First-principles data

We ran DFT (r2SCAN) on monoclinic Dy2OS2 [No. 14] and found that its Fröhlich polaron constant α of conduction electrons is 3.03, its binding energy of the electron polaron is 138 meV, its hole–LO-phonon Fröhlich coupling α_h is 2.01 and its hole-polaron binding energy E_b is 91 meV.

We ran DFT (r2SCAN) on rhombohedral Lu3ScO6 [No. 148] and found that its Fröhlich polaron constant α of conduction electrons is 1.65, its binding energy of the electron polaron is 127 meV, its polaron effective mass m*_p (electron) is 0.67 mₑ, its hole–LO-phonon Fröhlich coupling α_h is 4.87, its hole-polaron binding energy E_b is 393 meV and its average LO phonon energy is 75 meV.

When orthorhombic RbOH [No. 36] is calculated with DFT (r2SCAN), the Fröhlich polaron constant α of conduction electrons is 3.64, the binding energy of the electron polaron is 137 meV, the polaron effective mass m*_p (electron) is 0.93 mₑ, the hole–LO-phonon Fröhlich coupling α_h is 10.6 and the average LO phonon energy is 36 meV.

When Ca5Bi3F [I4/mcm] is calculated with r2SCAN+rVV10 and r2SCAN, the Fröhlich polaron constant α of conduction electrons is 0.459, the binding energy of the electron polaron is 9.3 meV, the polaron effective mass m*_p (electron) is 0.15 mₑ, the hole–LO-phonon Fröhlich coupling α_h is 0.652, the hole-polaron binding energy E_b is 13 meV and the hole polaron effective mass is 0.30 mₑ.

When hexagonal SrGaAsO [No. 186] is calculated with DFT (r2SCAN), the Fröhlich polaron constant α of conduction electrons is 0.534, the binding energy of the electron polaron is 20 meV, the polaron effective mass m*_p (electron) is 0.14 mₑ, the hole–LO-phonon Fröhlich coupling α_h is 0.938 and the hole-polaron binding energy E_b is 36 meV.

When orthorhombic Cs2Te [No. 62] is calculated with r2SCAN+rVV10 and r2SCAN, the Fröhlich polaron constant α of conduction electrons is 2.44, the binding energy of the electron polaron is 29 meV, the polaron effective mass m*_p (electron) is 0.48 mₑ and the average LO phonon energy is 12 meV.

When orthorhombic K2Pd3Se4 [No. 70] is calculated with r2SCAN+rVV10 and r2SCAN, the Fröhlich polaron constant α of conduction electrons is 1.07, the binding energy of the electron polaron is 15 meV, the polaron effective mass m*_p (electron) is 0.81 mₑ, the hole–LO-phonon Fröhlich coupling α_h is 1.52 and the hole-polaron binding energy E_b is 22 meV.

We ran DFT (r2SCAN) on monoclinic KSeO2F [No. 11] and found that its Fröhlich polaron constant α of conduction electrons is 7.95, its hole–LO-phonon Fröhlich coupling α_h is 10.3 and its average LO phonon energy is 31 meV.

We ran DFT (r2SCAN) on rhombohedral TlAsF6 [No. 148] and found that its Fröhlich polaron constant α of conduction electrons is 8.35, its hole–LO-phonon Fröhlich coupling α_h is 18.1 and its average LO phonon energy is 21 meV.

When monoclinic HfGe2F8 [No. 12] is calculated with r2SCAN+rVV10 and r2SCAN, the Fröhlich polaron constant α of conduction electrons is 7.90 and the average LO phonon energy is 43 meV.

We ran r2SCAN+rVV10 and r2SCAN on Mg4Te3S [Pmn21] and found that its Fröhlich polaron constant α of conduction electrons is 0.627, its binding energy of the electron polaron is 25 meV, its polaron effective mass m*_p (electron) is 0.25 mₑ, its hole–LO-phonon Fröhlich coupling α_h is 1.40, its hole-polaron binding energy E_b is 56 meV and its hole polaron effective mass is 1.2 mₑ.

When tetragonal NH4AlF4 [No. 135] is calculated with r2SCAN+rVV10 and r2SCAN, the Fröhlich polaron constant α of conduction electrons is 3.53, the binding energy of the electron polaron is 244 meV, the polaron effective mass m*_p (electron) is 1.2 mₑ and the average LO phonon energy is 66 meV.

We ran DFT (r2SCAN) on rhombohedral Sr7CaPd2O12 [No. 155] and found that its Fröhlich polaron constant α of conduction electrons is 4.69, its binding energy of the electron polaron is 252 meV, its hole–LO-phonon Fröhlich coupling α_h is 3.44, its hole-polaron binding energy E_b is 179 meV, its hole polaron effective mass is 3.9 mₑ and its average LO phonon energy is 50 meV.

We ran r2SCAN+rVV10 and r2SCAN on trigonal HfTi2S6 [No. 162] and found that its Fröhlich polaron constant α of conduction electrons is 1.17, its binding energy of the electron polaron is 43 meV, its polaron effective mass m*_p (electron) is 0.87 mₑ and its average LO phonon energy is 37 meV.

When hexagonal Ba3ZnTiWO9 [No. 186] is calculated with DFT (r2SCAN), the Fröhlich polaron constant α of conduction electrons is 3.68, the binding energy of the electron polaron is 221 meV, the polaron effective mass m*_p (electron) is 3.5 mₑ, the hole–LO-phonon Fröhlich coupling α_h is 5.19, the hole-polaron binding energy E_b is 320 meV and the hole polaron effective mass is 15 mₑ.

When tetragonal Ga2TeSe4 [No. 87] is calculated with r2SCAN+rVV10 and r2SCAN, the Fröhlich polaron constant α of conduction electrons is 0.646, the binding energy of the electron polaron is 15 meV, the polaron effective mass m*_p (electron) is 0.27 mₑ, the hole–LO-phonon Fröhlich coupling α_h is 1.30, the hole-polaron binding energy E_b is 31 meV and the hole polaron effective mass is 1.2 mₑ.

We ran r2SCAN+rVV10 and r2SCAN on monoclinic BiS2 [No. 12] and found that its Fröhlich polaron constant α of conduction electrons is 1.29, its binding energy of the electron polaron is 35 meV and its average LO phonon energy is 26 meV.

When trigonal Cs2Al2Sb2O7 [No. 164] is calculated with DFT (r2SCAN), the Fröhlich polaron constant α of conduction electrons is 3.09, the binding energy of the electron polaron is 127 meV, the polaron effective mass m*_p (electron) is 1.4 mₑ, the hole–LO-phonon Fröhlich coupling α_h is 11.5 and the average LO phonon energy is 40 meV.

We ran DFT (r2SCAN) on rhombohedral Ta2Ru3Sn2 [No. 160] and found that its Fröhlich polaron constant α of conduction electrons is 0.246, its binding energy of the electron polaron is 7.6 meV, its polaron effective mass m*_p (electron) is 0.33 mₑ, its hole–LO-phonon Fröhlich coupling α_h is 0.381, its hole-polaron binding energy E_b is 12 meV and its hole polaron effective mass is 0.77 mₑ.

We ran r2SCAN+U on ZnNi3O7 [R-3] and found that its Fröhlich polaron constant α of conduction electrons is 0.649, its binding energy of the electron polaron is 36 meV and its average LO phonon energy is 56 meV.

We ran DFT (r2SCAN) on trigonal Ag6Mo2O7ClF3 [No. 156] and found that its Fröhlich polaron constant α of conduction electrons is 2.60, its binding energy of the electron polaron is 86 meV, its polaron effective mass m*_p (electron) is 1.4 mₑ, its hole–LO-phonon Fröhlich coupling α_h is 4.02, its hole-polaron binding energy E_b is 136 meV and its hole polaron effective mass is 5.0 mₑ.

We ran DFT (r2SCAN) on monoclinic BaYInO4 [No. 14] and found that its Fröhlich polaron constant α of conduction electrons is 1.81, its binding energy of the electron polaron is 107 meV, its polaron effective mass m*_p (electron) is 0.53 mₑ, its hole–LO-phonon Fröhlich coupling α_h is 4.34, its hole-polaron binding energy E_b is 264 meV and its average LO phonon energy is 57 meV.

When orthorhombic ZrSnS3 [No. 62] is calculated with r2SCAN+rVV10 and r2SCAN, the Fröhlich polaron constant α of conduction electrons is 1.91, the binding energy of the electron polaron is 56 meV, the polaron effective mass m*_p (electron) is 1.8 mₑ, the hole–LO-phonon Fröhlich coupling α_h is 1.36, the hole-polaron binding energy E_b is 41 meV and the hole polaron effective mass is 0.87 mₑ.

We ran DFT (r2SCAN) on cubic K2Pt [No. 225] and found that its Fröhlich polaron constant α of conduction electrons is 1.86, its binding energy of the electron polaron is 29 meV, its polaron effective mass m*_p (electron) is 0.71 mₑ, its hole–LO-phonon Fröhlich coupling α_h is 7.30 and its average LO phonon energy is 15 meV.